formula & symmetry & functional & rms displacement along one axis at 0 K (Sr) [Å] & rms displacement along one axis at 0 K (W) [Å] & rms displacement along one axis at 0 K (O) [Å] \\
\hline
Sr3W2O9 & C2/c & r2SCAN & 0.042 & 0.027 & 0.060 \\